DFT results

Within DFT-HSE06, Sn2ZnCdAs4 (#82) (temperature: 300) is found to have a relative weight of the four-phonon channel in the scattering of phonons that carry heat, from HSE06-based Boltzmann transport at room temperature of 11.6 % and a mean free path above which phonons carry half of the heat at room temperature (Boltzmann transport, HSE06) of 304.0 nm.

tetradymite (Bi2Te2S) (temperature: 300) was studied in HSE06+D3, where its relative weight of the four-phonon channel in the scattering of phonons that carry heat, from HSE06-based Boltzmann transport at room temperature equals 10.1 % and its mean free path above which phonons carry half of the heat at room temperature (Boltzmann transport, HSE06) equals 20.4 nm.